{"formula": "MgInVO4", "sg": "C2/m", "xc": "r2SCAN with spin–orbit coupling", "orbital magnetic moment of vanadium with spins along the b axis [μ_B]": -0.040}
{"formula": "Ho1 In5 Zn1(111) surface", "sg": "P4/mmm, #123", "xc": "r2SCAN+rVV10", "surface energy σ [J/m2]": 0.73}
{"formula": "Ca2 Co1 Ni1 O12 Si4", "sg": "C2, #5", "xc": "r2SCAN+U", "maximum spin moment within an atomic sphere [μ_B]": 2.63}
{"formula": "Ge2N2O", "sg": "Imm2", "case": "+0.8% biaxial strain in the (001) plane", "xc": "r2SCAN", "distance from germanium to the furthest atom in its first coordination sphere [angstrom]": 1.847, "lattice strain perpendicular to the (001) planes [%]": -0.654}
{"formula": "Ta2C (10-10)/Bi2Ti4O11 (100) interface", "xc": "r2SCAN+rVV10 with HSE06 band edges", "remark": "this method failed a lab check: a barrier's change between two metals on one substrate", "ΦBn [eV]": 0.33, "ΦBp [eV]": 3.23}
{"formula": "La11Ni4Ge6", "sg": "C2/m", "xc": "r2SCAN", "average QTAIM charge of La [e]": 1.24, "average QTAIM charge of Ni [e]": -0.87, "average QTAIM charge of Ge [e]": -1.69}
{"formula": "Se1 Sn1", "sg": "Cmc21, #36", "xc": "HSE06", "magnetic moment per atom [Bohr magnetons per atom]": 0.00}
{"formula": "UO2Cl2·H2O", "sg": "P21/m", "xc": "r2SCAN+rVV10 shifted to the HSE06 gap", "static index of refraction (electronic only)": 1.76, "electronic contribution to the dielectric constant": 3.11, "refractive index at a wavelength of 589 nm": 1.80, "Δn(λ → ∞)": 0.080, "birefringence (λ = 589 nm)": 0.093, "constringence": 30, "measured": "UO2Cl2(H2O) (phase not stated): refractive index 1.7 (at 589 nm, greatest principal value)"}
{"formula": "Ca2FePtO6", "sg": "P21/c", "xc": "r2SCAN+U", "DOS(EF) (with SOC) [per eV per atom]": 0.50}
{"formula": "Al2 Ce1 La1 O6", "sg": "R32, #155", "xc": "r2SCAN+U", "ΔE to next VB (same spin) [eV]": 2.11, "energy spacing ΔE between the α- and β-spin valence-band tops [eV]": 2.17}
{"formula": "ordered Ga0.8Al0.2Sb", "sg": "R3m, #160", "xc": "r2SCAN+rVV10", "VB1–VB2 splitting [eV]": 0.00}
{"formula": "Sc3IrO7", "sg": "C2221", "xc": "r2SCAN", "b-axis hole effective mass [m₀]": 2.4, "mh* (∥ a) [m₀]": 3.7, "hole mass parallel to the c-axis [m₀]": 5.0}
{"formula": "Ir2 V1 Zn2", "sg": "Cmmm, #65", "xc": "r2SCAN", "mean local plus induced spin moment per V atom [μ_B]": 0.62}
{"formula": "Y2MoO5", "sg": "Pnma", "xc": "HSE06", "calculated smallest direct band-gap energy Eg,dir [eV]": 2.29}
{"formula": "Ba4GeN4", "sg": "P-1", "xc": "r2SCAN shifted to the HSE06 gap", "calculated energy difference ΔE (absorption onset minus band gap) [eV]": 0.11, "direct-transition absorption onset at α = 10 × 10⁴ cm⁻¹ [eV]": 2.64, "direct optical absorption coefficient α at λ = 589 nm [per μm]": 0.00, "maximum theoretical PV efficiency for a 0.5-micrometer-thick absorber (direct absorption only) [%]": 17.5}
{"formula": "As5 Ga3 In4 P2", "sg": "Cm, #8", "xc": "r2SCAN", "a-axis lattice constant [angstrom]": 7.171, "unit-cell parameter b [angstrom]": 4.140, "unit cell dimension c [angstrom]": 23.93}
{"formula": "Ag1 Bi2 O6 Sb1", "sg": "R3, #146", "xc": "r2SCAN", "remark": "signs depend on the cell's orientation", "r13 [pm/V]": 7.85, "r51 [pm/V]": 6.04, "r33 [pm/V]": 5.87, "r22 [pm/V]": 4.58, "r11 [pm/V]": -2.63, "r41 [pm/V]": -2.44}
{"formula": "Fe1 Rh1 Ta1 Zn1", "sg": "F-43m, #216", "xc": "r2SCAN", "volume per atom [Å³ per atom]": 13.9}
{"formula": "In2 Pd1(331) surface", "sg": "Fm-3m, #225", "xc": "r2SCAN+rVV10", "surface energy σ [J/m2]": 1.11}
{"formula": "B2 Ga2 P3 Sb1", "sg": "R3m, #160", "case": "(0001) biaxial strain, ε = +3%", "xc": "PBEsol", "volume per atom [Å³ per atom]": 18.2}
{"formula": "Ba1 Ga2 Pt2(001) surface", "sg": "P21/c, #14", "case": "half a layer of Ba termination above Pt", "xc": "r2SCAN", "isotropic part of the surface stress tensor (positive for tension) [N/m]": 0.3}
{"formula": "Cu2Ge", "sg": "Fm-3m", "xc": "PBEsol", "volume per atom [Å³ per atom]": 14.6}
{"formula": "Y7Au2Te2", "sg": "Imm2", "case": "Ag substituting for Au, 1 in 6", "xc": "BLYP", "remark": "doubtful: it includes the strain energy of another functional's geometry", "ΔE_sub [eV]": 1.38}
{"formula": "Cu1 Li1 O2", "sg": "I41/amd, #141", "xc": "r2SCAN+U", "crystal density [g cm⁻³]": 5.09, "formation energy ΔEcp relative to the most competing phases [meV per atom]": 36}
{"formula": "Sr2TaN3", "sg": "C2/c", "case": "Sr on Ta's site", "xc": "r2SCAN with HSE06 band edges", "luminescence band width at room temperature for capture of a hole by the defect with charge -3 [eV]": 0.43}
{"formula": "Tl2PbHfS4", "sg": "C2/c", "case": "at 300 K", "xc": "r2SCAN+rVV10", "κL,a [W/(m K)]": 0.85, "lattice thermal conductivity along the b axis [W/(m K)]": 1.1, "κL along c [W/(m K)]": 1.0}
{"formula": "Cu2WS4/PbFI bilayer", "xc": "HSE06 with r2SCAN's spin-orbit shift", "calculated bandgap of PbFI [eV]": 2.774, "calculated bandgap of Cu2WS4 [eV]": 2.485}
{"formula": "β-InSe", "case": "neutral vacancy on the indium sublattice, In-rich", "xc": "r2SCAN+rVV10", "formation energy before geometry optimization [eV]": 4.00}
{"formula": "Al4 Nb1 Sc1", "sg": "F-43m, #216", "xc": "PET-OMat-S (machine-learned potential)", "ΔHf [eV per atom]": -0.41}
{"formula": "Ba1 O6 Te2", "sg": "Cmcm, #63", "xc": "r2SCAN", "direction-averaged coefficient of linear thermal expansion (CLTE) at room temperature [10⁻⁶/K]": 13.5, "mean linear CTE at room temperature (full QHA) [10⁻⁶/K]": 15.0, "Gruneisen constant at room temperature": 1.40, "thermal pressure coefficient at room temperature [MPa/K]": 3.0, "relative volume increase due to zero-point motion [% of volume]": 0.72, "equilibrium volume at room temperature [Å³ per atom]": 14.97}
{"formula": "C7H12NO5P", "sg": "P-1, #2", "xc": "r2SCAN+rVV10", "principal EFG component Vzz at the P site [×10²¹ V/m²]": -3.61, "quadrupole asymmetry parameter for phosphorus": 0.62, "principal EFG component Vzz at the N site [×10²¹ V/m²]": 2.59, "quadrupole asymmetry parameter for nitrogen": 0.40, "N NQCC (absolute value) [MHz]": 1.28, "maximum nitrogen nuclear quadrupole resonance (NQR) frequency [MHz]": 1.09}
{"formula": "At1 H4 P1", "sg": "P4/nmm, #129", "xc": "r2SCAN with spin–orbit coupling", "valence-band spin splitting Δv [meV]": 0.00, "α (VB spin splitting) [eV Å]": 0.00, "spin splitting of the conduction band [meV]": 0.00, "conduction-band spin-splitting coefficient α [eV Å]": 0.00}